Compound  Space group  Functional  Result
tetragonal rutile VO2  -  r2SCAN  conventional cell volume 58.34 Å³; number of atoms in the cell 6
MgHfCu4  F-43m  r2SCAN  cell volume V 338.9 Å³; number of formula units Z 4
Ga4As2N3Sb3  No. 8  PBEsol  unit-cell volume (24 atoms) 451.4 Å³
PdSi3P4  No. 121  r2SCAN  unit cell volume (Z = 2) 292.2 Å³
Ni4AgCuSn2  No. 166  PBEsol  unit cell volume (hexagonal axes, Z = 3) 323.3 Å³; volume per atom 13.47 Å³
Hg3Cd3P2Cl6  P-3m1  r2SCAN+rVV10  cell volume V 364.0 Å³; number of formula units Z 1
BaS4O13  No. 15  r2SCAN  conventional cell volume (Z = 4) 1052 Å³
WInAl2  No. 139  PBEsol  unit cell volume 132.2 Å³; number of formula units Z 2
ScPtZn2  No. 225  PBEsol  cell volume V 239.6 Å³; number of atoms in the cell 16
VMo3  No. 225  r2SCAN  unit-cell volume 240.9 Å³; number of atoms in the cell 16; volume per atom 15.05 Å³
Ba2ZrO3(O2)  No. 8  HSE06  unit cell volume (16 atoms) 269.6 Å³; volume per atom 16.85 Å³
As2O5  P41212  r2SCAN  unit cell volume (28 atoms) 344.4 Å³
LaThTaO6  No. 150  r2SCAN  unit cell volume 396.9 Å³; number of atoms in the cell 27
P4Se4  C2/c  r2SCAN+D4  cell volume V (32 atoms) 826.6 Å³
TlGdZnSe3  No. 63  r2SCAN+rVV10  volume of the conventional unit cell (24 atoms) 645.1 Å³
Pd2AuCuSn4  No. 149  MACE-MPA-0 (machine-learned potential)  unit cell volume 509.1 Å³; number of atoms in the cell 24; volume per atom 21.21 Å³
Pd3V2S8  No. 164  r2SCAN+D3(BJ)  volume of the conventional unit cell 287.5 Å³; number of formula units Z 1
BeCu2GeSe4  No. 121  r2SCAN+rVV10  unit cell volume 320.7 Å³; number of atoms in the cell 16
Fe2IrRh6  No. 12  r2SCAN  volume of the conventional unit cell 243.7 Å³; number of formula units Z 2
HfFeAl2  No. 11  r2SCAN  conventional cell volume 126.7 Å³; number of atoms in the cell 8; volume per atom 15.84 Å³
ZrCuGe  No. 129  r2SCAN+SOC  unit-cell volume (6 atoms) 97.64 Å³
GaB3N3As  P3m1  r2SCAN  volume of the unit cell 73.67 Å³; number of atoms in the cell 8; volume per atom 9.209 Å³
ScPtGe2As5  P21/m  r2SCAN+rVV10  unit cell volume 402.7 Å³; number of formula units Z 2
Li6SbO5I  No. 216  PBEsol  unit cell volume 667.2 Å³; number of formula units Z 4
TaPd2In  No. 123  WC  unit-cell volume 66.28 Å³; number of atoms in the cell 4
Er(OH)2Cl  P21/m  PBE  conventional cell volume 144.8 Å³; number of formula units Z 2
Cs2PdS2  Immm  PET-OMAD-S (machine-learned potential)  unit-cell volume 279.0 Å³; number of atoms in the cell 10
In5GaN6  No. 156  r2SCAN  volume of the unit cell 179.3 Å³; number of formula units Z 1
Ga2SbBi  No. 99  LDA  volume of the unit cell (4 atoms) 99.78 Å³
SrCaZrTiO6  No. 112  rigid-ion Morse (force field)  cell volume V (20 atoms) 254.3 Å³; volume per atom 12.72 Å³
Cs2MnF4  I4/mmm  WC  conventional cell volume (Z = 2) 262.6 Å³; volume per atom 18.76 Å³
Pm2SeO6  No. 14  r2SCAN  cell volume 233.8 Å³; number of formula units Z 2; volume per atom 12.99 Å³